Q: What does r2SCAN meta-GGA give for Ta2Nb3Ru in Cmmm (remark: metallic, and in good metals electrons carry most of the heat)?
A: The ratio of bulk to shear moduli (K/G) is 2.65, the speed of sound (longitudinal) is 5.14 km/s, the transverse speed of sound is 2.58 km/s, the average sound speed v_avg is 2.89 km/s, the Debye characteristic temperature is 334 K and the theoretical minimum κL is 0.86 W/(m·K).

Task: estimate the PBEsol+SOC result for WGe2 (tungsten digermanide) in I4/mmm.
Answer: superconducting Tc (mu* = 0.10) 0.72 K and superconducting Tc (mu* = 0.16) 0.00 K

Q: What does r2SCAN+SOC give for CB electrons in AgGaTeSe in I212121 (remark: The undoped crystal's own electrons and holes change the coefficient by 10 μV/K or more up to 10¹⁸ per cm³ at 900 K, and the second set's often at heavier doping and lower temperature too. Those values hang on the gap, and on giving electrons and holes the same relaxation time. r2SCAN usually makes a gap too narrow. HSE06 gives these bands a gap of 1.18 eV)?
A: The (PF/τ)_max (900 K, abs(S) ≥ 100 μV/K) is 5.8 ×10¹⁰ W/(m K² s).

Q: What does MS-B86bl give for YZn2Al in R-3m (in the unit cell of YPd2Al)?
A: The density of states within about 0.2 eV of the Fermi energy is 0.405 states/eV per atom and the average vF is 6.380 10⁵ m/s.